Computed values

monoclinic ZnBeGe2N4 (space group Pc) by r2SCAN meta-GGA -> total magnetic moment per formula unit 0.00 μB
orthorhombic hafnium nickel silicide HfNiSi (space group Pnma) by r2SCAN meta-GGA -> total magnetic moment per formula unit 0.00 μB
Co4Ni3Pt (space group P2/m) by PBEsol+SOC (remark: another spin order may be lower) -> total magnetic moment per formula unit 8.86 μB
rhombohedral Hf-Nb-Ni compound HfNbNi2 (space group R3m) by r2SCAN meta-GGA (remark: the magnetic order is undecided) -> total magnetic moment per formula unit 0.03 μB